Computed values

crystal & symmetry & system & method & remark & result \\
\hline
a-Hf0.8Al0.2O1.9 on top of 3C-SiC & - & - & r²SCAN with hybrid band edges & a learned potential made the glass; this method failed its lab check & electron barrier 2.66 eV; hole barrier 1.508 eV \\
InGaZnO4 & P2/m & vacancy of In next to interstitial H, an ordered alloy & r2SCAN meta-GGA & the host may rearrange around v_In–H_i(+1); the host may rearrange around v_In(0) & binding energy (positive if they attract) (v_In(0) + H_i(+1) → v_In–H_i(+1)) 1.61 eV \\